DFT results

Fe2CoIr3 (space group Cmmm) was studied in r2SCAN, where its V/N equals 13.2 Å³/atom.
Within r2SCAN+rVV10, ordered Mg0.5Cd0.5As4 (space group P-1) is found to have a V/N of 23.6 Å³/atom.